Simulation summary

Calculations on Ge3Si (space group Pmma) with hybrid DFT (HSE06) yield a unit cell volume of 177.1 Å³ and a number of formula units Z of 2.

With PET-OMAD-S (machine-learned potential), we obtain for Zn2HgAsI3 (space group Pm) a unit cell volume of 233.8 Å³ and a number of atoms in the cell of 7.

Calculations on Ca$_3$Pd$_2$Au$_2$Ge$_4$ (space group Immm) with DFT (r2SCAN) yield a unit cell volume of 462.0 Å³ and a number of atoms in the cell of 22.

Calculations on monoclinic lanthanum phosphate with DFT (PBEsol) yield a unit cell volume of 303.6 Å³ and a number of atoms in the cell of 24.

With DFT (PBEsol), we obtain for ZrSi5N8 (space group I-4) a unit cell volume of 294.7 Å³ and a number of atoms in the cell of 28.

Calculations on elpasolite Cs$_2$NaInF$_6$ with DFT (r2SCAN) yield a unit cell volume (Z = 4) of 701.9 Å³.

With hybrid DFT (HSE06), we obtain for tetragonal zinc orthotitanate a unit cell volume (Z = 4) of 303.0 Å³.

With PET-OMat-S (machine-learned potential), we obtain for palladium silicide (Pd$_2$Si) (space group Fm$\bar{3}$m) a unit cell volume (Z = 4) of 187.8 Å³.

Calculations on YBiH2O4 (space group Pm) with DFT (PBE) yield a unit cell volume (8 atoms) of 97.98 Å³ and a volume per atom of 12.25 Å³.

With DFT (PBEsol), we obtain for B2 MgY a unit cell volume (2 atoms) of 53.03 Å³ and a volume per atom of 26.52 Å³.

With PET-OMat-S (machine-learned potential), we obtain for HfTi$_7$B$_4$N$_4$ (space group Cm) a unit cell volume of 334.9 Å³ and a number of formula units Z of 2.

With PET-MAD-S 1.6 (machine-learned potential), we obtain for PdCd$_3$ (space group Fmmm) a unit cell volume of 297.8 Å³ and a number of formula units Z of 4.

Calculations on rocksalt magnesium selenide with WC yield a unit cell volume of 162.6 Å³ and a number of atoms in the cell of 8.

Calculations on Zn$_2$PN$_3$ (space group Cmc2$_1$) with PET-OMAD-S (machine-learned potential) yield a unit cell volume (24 atoms) of 249.9 Å³.

Calculations on SrLaAg$_2$Ge$_2$ (space group P$\bar{3}$m1) with PET-OMAD-S (machine-learned potential) (remark: doubtful: it relaxed to a cell whose proportions differ from the given one's by over 8%) yield a unit cell volume (Z = 1) of 142.2 Å³ and a volume per atom of 23.69 Å³.

Calculations on NaBaZrSbO$_6$ (space group P4/nmm) with HSEsol yield a unit cell volume of 262.6 Å³ and a number of atoms in the cell of 20.

Calculations on YRe2GeC (space group Cmcm) with MACE-MPA-0 (machine-learned potential) yield a unit cell volume (Z = 4) of 324.2 Å³.

With DFT (r2SCAN), we obtain for ZnCr$_4$N$_3$ (space group C2/m) a unit cell volume of 165.8 Å³ and a number of atoms in the cell of 16.

Calculations on WNbMo$_4$ (space group P$\bar{3}$m1) with HISS yield a unit cell volume of 94.54 Å³ and a number of formula units Z of 1.

Calculations on Pb2Sn4CdHgTe8 (space group Fmmm) with PET-MAD-S 1.6 (machine-learned potential) yield a unit cell volume of 2052 Å³ and a number of formula units Z of 4.

Calculations on ZrMoSe$_3$Te (space group P3m1) with optB88-vdW yield a unit cell volume of 150.0 Å³ and a number of atoms in the cell of 6.

Calculations on tungsten trioxide (WO$_3$) (space group Pbcn) with r2SCAN+SOC yield a unit cell volume of 429.7 Å³ and a number of formula units Z of 8.

With DFT (r2SCAN), we obtain for PaSiSe (space group P4/nmm) a unit cell volume (Z = 2) of 129.6 Å³ and a volume per atom of 21.60 Å³.

With SevenNet-0 (machine-learned potential), we obtain for HfNbNi (space group P4/nmm) a unit cell volume (6 atoms) of 100.7 Å³ and a volume per atom of 16.79 Å³.